{"compound": "Hf6ZnIn2", "space_group": "P-62m", "method": "r²SCAN", "ε2^inter(0.5 eV)": 36, "ε2^inter(0.75 eV)": 24, "ε2^inter(1 eV)": 21, "ε2^inter(1.25 eV)": 21, "ε2^inter(1.5 eV)": 19, "ε2^inter(2 eV)": 22}
{"compound": "Ca5Ge3", "space_group": "I4/mcm", "method": "r²SCAN", "ε2^inter(0.5 eV)": 4.1, "ε2^inter(0.75 eV)": 3.7, "ε2^inter(1 eV)": 6.2, "ε2^inter(1.25 eV)": 7.4, "ε2^inter(1.5 eV)": 8.9, "ε2^inter(2 eV)": 10}
{"compound": "MgCu₃Zn₃", "space_group": "P6₃/m", "method": "r²SCAN", "ε2^inter(3 eV)": 17, "ε2^inter(5 eV)": 4.1}
{"compound": "CaY₄Pt₅", "space_group": "P4/mmm", "method": "r²SCAN", "ε2^inter(0.5 eV)": 25, "ε2^inter(0.75 eV)": 7.5, "ε2^inter(1 eV)": 4.4, "ε2^inter(1.25 eV)": 7.1, "ε2^inter(1.5 eV)": 14, "ε2^inter(2 eV)": 11}